First-principles data

* NaLiMn2S4 (space group Pm): PBE cell volume 174.7 Å³, number of atoms in the cell 8
* Nb$_6$Mo (space group C2/m, no. 12): PET-OMat-S (machine-learned potential) unit-cell volume (Z = 2) 250.4 Å³, volume per atom 17.89 Å³
* LaYSc$_2$O$_6$ (space group P3m1, no. 156): LAK volume of the unit cell 134.0 Å³, number of atoms in the cell 10
* CaCu$_2$In (space group Pmma, no. 51): PBEsol cell volume (8 atoms) 148.9 Å³
* C$_2$H$_4$N$_4$ (space group P2$_1$/c, no. 14): LDA cell volume (Z = 4) 365.6 Å³, volume per atom 9.141 Å³
* KPrCdZnS$_4$ (space group P3m1, no. 156): r²SCAN conventional cell volume (Z = 1) 203.4 Å³
* SrCrThN$_4$ (space group P2$_1$/m, no. 11): r²SCAN unit cell volume (Z = 2) 221.3 Å³
* Rh(NO2)3 (space group R-3): r²SCAN volume of the conventional unit cell (hexagonal axes, Z = 6) 832.8 Å³
* Co2Sn2Ge (space group P-3m1): PBEsol unit cell volume (Z = 1) 80.00 Å³
* SnSSe (space group Imma, no. 74): PET-MAD-S 1.6 (machine-learned potential) cell volume V (24 atoms) 606.4 Å³
* LiLuF4 (space group I41/a): r2SCAN+D4 unit cell volume (Z = 4) 272.9 Å³
* In2Ga3As3Bi2 (space group R3m): PET-MAD-S 1.6 (machine-learned potential) cell volume (hexagonal axes) 859.1 Å³, number of formula units Z 3, volume per atom 28.64 Å³